First-principles data

## Li2YPuF8 [I-4]
r2SCAN results
E_above_hull: 26 meV per atom
cohesive energy: 5.39 eV/atom
ρ_calc: 5.50 g/cm³
SOC-corrected formation energy: -3.904 eV/atom

## K₃AgCo₂Cl₈ (potassium silver cobalt chloride) [P3̄m1]
r2SCAN+U+rVV10 results
E_above_hull: 59 meV per atom
ρ_calc: 2.72 g/cm³

## Ca₂YAgSe₄ (calcium yttrium silver selenide) [P2/m]
r2SCAN+rVV10 results
E_above_hull: 49 meV per atom
cohesive energy: 4.68 eV/atom
ρ_calc: 4.97 g/cm³

## C17H11N2O4Re [P-1]
r2SCAN+rVV10 results
E_above_hull: 207 meV per atom
cohesive energy: 5.53 eV/atom
ρ_calc: 2.19 g/cm³
SOC-corrected formation energy: -0.219 eV/atom

## AsNbO₆Sr [P312]
r2SCAN results
E_above_hull: 71 meV per atom
cohesive energy: 5.59 eV/atom
ρ_calc: 4.79 g/cm³

## 8H-Ba₂CrO₆Ta
r2SCAN+U results
E_above_hull: 0.0 meV per atom
ρ_calc: 7.43 g/cm³
SOC-corrected formation energy: -3.174 eV/atom

## Na₂O₅S₂ [P2₁/c]
r2SCAN results
E_above_hull: 97 meV per atom
cohesive energy: 4.11 eV/atom
ρ_calc: 2.36 g/cm³

## In₃WO₇ (indium tungsten oxide) [P1]
r2SCAN+U results
E_above_hull: 81 meV per atom
ρ_calc: 7.94 g/cm³

## AgCrP2S6 [P2/c]
r2SCAN+rVV10 results
E_above_hull: 0.0 meV per atom
cohesive energy: 3.75 eV/atom
ρ_calc: 3.39 g/cm³

## Sr₃GaP₃ (strontium gallium phosphide) [Cmce]
r2SCAN+rVV10 results
E_above_hull: 0.0 meV per atom
cohesive energy: 3.98 eV/atom
ρ_calc: 3.82 g/cm³

## NaBa₃NbO₆ (sodium barium niobium oxide) [R3̄c]
r2SCAN results
E_above_hull: 0.0 meV per atom
cohesive energy: 5.71 eV/atom
ρ_calc: 5.68 g/cm³

## BrCuIO₂Sr₂ [I4mm]
r2SCAN+U+rVV10 results
E_above_hull: 3 meV per atom
ρ_calc: 5.34 g/cm³
SOC-corrected formation energy: -2.128 eV/atom